Q: What does r2SCAN give for amorphous Al38La32Hf30 oxide (remark: a learned potential made the glass)?
A: The static relative permittivity is 16.909.

Q: What does r2SCAN give for non-crystalline germanium-antimony-tellurium-selenium (20 at.% Ge, 38 at.% Sb, 23 at.% Te and 19 at.% Se) (remark: a learned potential made the glass)?
A: The static relative permittivity is 32.153.

Q: What does r2SCAN give for amorphous Si95Ca5 oxynitride with 80% N (remark: a learned potential made the glass)?
A: The static relative permittivity is 8.340.

Q: What does r2SCAN give for non-crystalline Hf₁₇.₃Zr₁₂.₆Al₄.₁O₆₆ (remark: a learned potential made the glass)?
A: The static relative permittivity is 20.845.

Task: estimate the r2SCAN result for amorphous Hf65Y27Sc8 oxide (remark: a learned potential made the glass).
Answer: static relative permittivity 21.122

Task: estimate the r2SCAN result for non-crystalline Al₁₄.₃Hf₁₃.₂Si₈.₂O₆₄.₃ (remark: a learned potential made the glass).
Answer: static relative permittivity 10.557

Task: estimate the r2SCAN result for non-crystalline B₁₈.₆Si₁₇.₉O₆₃.₆ (remark: a learned potential made the glass).
Answer: static relative permittivity 3.639

Task: estimate the r2SCAN result for melt-quenched amorphous Ti0.49Ge0.34Al0.17O1.92 (remark: a learned potential made the glass).
Answer: static relative permittivity 14.9

Task: estimate the r2SCAN result for non-crystalline gallium-germanium-arsenic-selenium (29 at.% Ga, 11 at.% Ge, 21 at.% As and 39 at.% Se) (remark: a learned potential made the glass).
Answer: static relative permittivity 13.684

Task: estimate the r2SCAN result for non-crystalline Si₂₁Y₉.₃Al₇.₃Ba₂.₈O₄₀N₁₉.₇ (remark: a learned potential made the glass).
Answer: static relative permittivity 10.571

Task: estimate the r2SCAN result for amorphous Si38Ge22Te40 (remark: a learned potential made the glass).
Answer: static relative permittivity 16.299

Task: estimate the r2SCAN result for non-crystalline Si₁₆.₆Al₁₂.₄Zr₆.₄O₆₄.₆ (remark: a learned potential made the glass).
Answer: static relative permittivity 7.228